compound & symmetry & functional & unit-cell volume (Z = 4) [Å³] \\
\hline
BiNbO$_{4}$ (bismuth orthoniobate) & No. 36 & PET-OMat-S (machine-learned potential) & 353.1 \\